| Formula | Space group | Case | lab value | Theory | Remark | Result |
|---|---|---|---|---|---|---|
| orthorhombic ThLa2S5 | Pnma | - | - | DFT-r2SCAN | - | conduction-band effective mass 0.82 mₑ |
| P63/mmc BN(0001) on Fm-3m Ni(111) | - | - | - | r2SCAN+rVV10 | this method missed its lab check | static dielectric constant κ of the film's parent bulk crystal perpendicular to the interface 3.34; bulk electronic dielectric constant of the film material normal to the interface 2.77 |
| tetragonal Al2ZnPtSr | I4mm | - | - | optB88-vdW | - | volume 20.6 A^3/atom |
| orthorhombic Sn4RhFeCa2 | Amm2 | - | - | DFT-r2SCAN | - | Drude plasma energy ħΩ_p 3.62 eV; root mean square (RMS) electron velocity on the Fermi surface 5.73 ×10⁵ m/s; figure of merit ρ0λ 23.0 ×10⁻¹⁶ Ω m²; lowest Drude plasma frequency 3.21 eV; maximum plasma frequency 3.90 eV; ρλ along the most favorable axis 19.6 ×10⁻¹⁶ Ω m² |
| tetragonal Nb2Ge | I4/mcm | - | - | DFT-r2SCAN | - | interband ε2 at 0.5 eV 79; interband ε2 at 0.75 eV 50; interband ε2 at 1 eV 32; interband ε2 at 1.25 eV 27; interband ε2 at 1.5 eV 29; interband ε2 at 2 eV 25 |
| tetragonal Ga8Co4Y | I4/mmm | - | - | DFT-r2SCAN | not an altermagnet, but too close in energy to one to be ranked | spin polarisation of the current along its most favourable direction 0.00 %; maximum altermagnetic spin splitting 0.00 eV; average altermagnetic spin splitting 0.000 eV |
| tetragonal NbCu2SmSr2O8 | I4/mcm | - | - | r2SCAN+U | - | Sr-site Vzz 1.39 ×10²¹ V/m²; EFG asymmetry parameter η at the Sr site 0.30; Sr NQCC (absolute value) 10.2 MHz; highest Sr NQR frequency 1.69 MHz; Cu-site Vzz -12.1 ×10²¹ V/m²; EFG asymmetry parameter η at the Cu site 0.00 |
| triclinic Sn2Ni2Sb | P-1 | As_Sb, substitution level 1/6 | - | DFT-HSE06 | - | density of states within about 0.4 eV of the Fermi energy 0.336 states/eV per atom |
| monoclinic In6AlAs2Bi5 | Cm | - | - | DFT-PBEsol | - | formation energy -0.01 eV per atom |
| orthorhombic Sn2Rh8Ti | Immm | - | - | DFT-r2SCAN | - | Sn 5p electron count per atom (filled states) 2.5; DOS-weighted average of E − EF over occupied Sn 5p states -3.72 eV |
| monoclinic Ti2CrS6 | C2/m | at T = 600 K | - | r2SCAN+rVV10 | metallic, and in good metals electrons carry most of the heat; the lattice part leaves out scattering by electrons, so may be too high | a-axis lattice thermal conductivity 3.3 W/(m·K); LTC along the b-axis 6.6 W/(m·K); κ_lat (c axis) 2.6 W/(m·K) |
| tetragonal Ra2H2Te | I4/mmm | at T = 300 K | - | r2SCAN+rVV10 | - | median mean free path of heat carriers 19 nm; thermal-conductivity-weighted median phonon group velocity 1.3 km/s; median lifetime of the phonons responsible for heat conduction 15 ps |
| monoclinic Fe2Rb4O5 | C2/c | - | - | r2SCAN+U | - | conduction-band effective mass 0.81 mₑ |
| tetragonal MnAl | P4/mmm | - | MnAl (τ, P4/mmm): ordered moment 1.94 μB (for Mn) | DFT-PBEsol | not the ground state | density of states within about 0.4 eV of the Fermi energy 1.404 states/eV per atom; maximum site-projected spin moment 1.620 μB |
| orthorhombic Os4PrSi2 | Cmmm | - | - | DFT-r2SCAN | 4f levels left out | calculated electronic band gap 0.00 eV |
| tetragonal SnMg2SiP4 | I-4 | Vac_Si | - | r2SCAN with HSE06 band edges | - | zero-phonon line (ZPL) for hole capture at q = -2 1.53 eV; structural relaxation energy after a defect of charge -2 captures a hole 0.44 eV; mean phonon energy Eph for capture of a hole by the -2 charge state 16 meV; lower bound on the Huang–Rhys factor S for hole capture in charge state -2 28.5; ΔEb (classical, nonradiative hole capture, q = -2) 0.66 eV; Eem (radiative h⁺ capture, initial charge -2) 1.09 eV |
| trigonal WMoSi2C4 | P3m1 | - | - | MS-PBEl | - | calculated electronic band gap 0.00 eV |
| monoclinic CuPb2Li2B4O10 | C2/c | - | - | DFT-r2SCAN | - | modulus of rigidity (G) 32.8 GPa; modulus of elasticity 83.7 GPa; Poisson's ratio (μ) 0.28; density ρ 5.03 g cm⁻³; modulus of hydrostatic compression 58.0 GPa; universal anisotropic index 2.1 |
| tetragonal Zn2Pd3Fe | P4/mmm | - | - | DFT-r2SCAN | - | Pd–Zn nearest-neighbor distance 2.64 Å; Fe–Pd nearest-neighbor distance 2.66 Å |
| zinc-blende ZnTe (110) covered by MAX-phase V2GaC (10-10) | - | - | - | r2SCAN+rVV10 with HSE06 band edges | this method failed a lab check: a barrier's change between two metals on one substrate | n-type barrier height 0.904 eV; p-type barrier height 1.13 eV |
| trigonal PbTlNaCl6 | P-31c | - | - | r2SCAN+rVV10 shifted to the HSE06 gap | - | zero-frequency electronic refractive index 1.93; optical permittivity ε_opt 3.72; real part of the complex refractive index at 589 nm 2.00; optical birefringence (λ → ∞) 0.038; birefringence (λ = 589 nm) 0.038; νd 14 |
| rhombohedral Bi2Ba3Te2S4 | R-3m | - | - | r2SCAN+rVV10 | - | square root of the c-axis mean-square displacement (MSD) of Ba at 298 K 0.110 Å; rms vibrational amplitude of barium in a direction perpendicular to c at 298 K 0.098 Å; square root of the c-axis mean-square displacement (MSD) of Bi at 298 K 0.136 Å; rms vibrational amplitude of bismuth in a direction perpendicular to c at 298 K 0.132 Å; square root of the c-axis mean-square displacement (MSD) of Te at 298 K 0.124 Å; rms vibrational amplitude of tellurium in a direction perpendicular to c at 298 K 0.109 Å |
| Co0.8Ta0.14B0.06 metallic glass | - | - | - | DFT-r2SCAN | a learned potential made the glass | density ρ 10.539 g cm⁻³; average coordination number 12.31; mean bond length 2.539 Å; energy of formation from the elements 0.064 eV per atom |
| rhombohedral VTaF6 | R-3m | - | - | r2SCAN+U and HSE06 | has imaginary modes | optical permittivity ε_opt 2.28; RI 1.51; n_max − n_min 0.008; R (below Eg) 0.041; αe 9.39 Å³ per formula unit; ωLO,max 657 cm⁻¹ |
| monoclinic MnCaP2O7 | P21/c | - | - | DFT-HSE06 | - | calculated electronic band gap 5.72 eV |
| MgBeTe2 | I-42d | holes | - | HSE06 with spin–orbit coupling | - | S (600 K, doping 1e+18 cm⁻³) 583 μV K⁻¹; S (600 K, doping 1e+19 cm⁻³) 386 μV K⁻¹; S (600 K, doping 1e+20 cm⁻³) 201 μV K⁻¹; S (600 K, doping 1e+21 cm⁻³) 71 μV K⁻¹ |
| Ta2BeSi | P21/m | - | - | DFT-r2SCAN | - | volume 13.9 A^3/atom |
| orthorhombic MgBaGeS4 | Fdd2 | - | - | r2SCAN+rVV10 | - | C11 68.5 GPa; C12 26.2 GPa; C13 22.6 GPa; C22 49.3 GPa; C23 28.3 GPa; C33 78.3 GPa |
| Fe4CoGa | P4/mmm | Zn substituting for Ga, 1 in 4 | - | DFT-r2SCAN | - | density of states within about 0.4 eV of the Fermi energy 0.600 states/eV per atom; spin polarization near the Fermi level -50.50 %; maximum site-projected spin moment 2.912 μB |
| hexagonal Mg14SiBi | P-6m2 | - | - | DFT-r2SCAN | - | Bader partial charge averaged over Mg sites 0.97 e; Bader partial charge averaged over Si sites -3.09 e; Bader partial charge averaged over Bi sites -2.62 e |
| monoclinic HfO2 | - | Al_Hf–Ba_Hf center | - | DFT-HSE06 | the host may rearrange around Al_Hf–Ba_Hf(0); the host may rearrange around Al_Hf–Ba_Hf(-1) | E(-/0) - E_VBM 0.84 eV; E_CBM - E(-/0) 4.85 eV |
| monoclinic RbLa2NaTe4 | P2/m | - | - | DFT-PBEsol | - | hole conductivity effective mass (directional harmonic mean) 0.458 mₑ; G_Hill 14.52 GPa; VRH-averaged elastic modulus E 36.94 GPa; Voigt-Reuss-Hill Poisson ratio ν_VRH 0.272; polycrystalline longitudinal sound velocity 3.039 km/s |